Calculated properties

| compound | space group | functional | result |
|---|---|---|---|
| trigonal SrBe$_2$WN$_4$ | No. 159 | r²SCAN | density 5.40 g/cm³; cohesive energy 5.61 eV/atom |
| monoclinic LuY$_3$Ti$_4$O$_{14}$ | No. 15 | r²SCAN | density 5.57 g/cm³; energy above competing phases 11 meV/atom; cohesive energy 7.05 eV/atom |
| orthorhombic K$_2$AgF$_3$ | No. 71 | r²SCAN | density 3.898 g/cm³; mean distance to the nearest neighbour 2.524 Å; lattice constant a 3.668 Å; lattice constant b 5.211 Å; lattice constant c 10.83 Å; mean distance from the K site to its 6 nearest neighbours 2.619 Å |
| triclinic Zn$_3$STe$_2$ | No. 1 | HSE | density 5.754 g/cm³; mean distance to the nearest neighbour 2.487 Å; lattice constant a 4.180 Å; lattice constant b 7.119 Å; lattice constant c 10.23 Å |